compound & space group & case & theory & result \\
\hline
HfTaV2C4 & C2/m & +3% uniaxial strain along [100] & DFT (PBEsol) & energy relative to the unstrained cell 13.04 meV/atom; uniaxial stress, positive in tension 14.00 GPa \\
Li2Y2US6 & C2/m & - & r2SCAN meta-GGA & distance to the next valence band of its spin 0.02 eV \\
BaCa6O(AsO4)4 & R-3m & - & r2SCAN meta-GGA & volume 14.1 Å³ per atom \\
Mg3Ag6Ga & P21/m & neutral Ag vacancy, Ag-rich & r2SCAN meta-GGA & defect formation energy 0.43 eV \\
Ba$_{2}$Pt$_{6}$GaSb & C2/m & - & r2SCAN meta-GGA & energy of formation -0.76 eV per atom \\
Sr$_{2}$Pd$_{5}$In$_{4}$ & Fmmm & - & r2SCAN meta-GGA & colour CIELAB (L*) 81; colour CIELAB (a*) 0.00; colour CIELAB (b*) 9; colour CIELAB (C*) 9 \\
Ba5Hf4S13 & I4/mmm & - & HSEsol & theoretical band gap 1.26 eV \\
Hf$_{2}$TiC$_{3}$ & P-3m1 & - & r2SCAN meta-GGA & energy of formation -1.01 eV per atom \\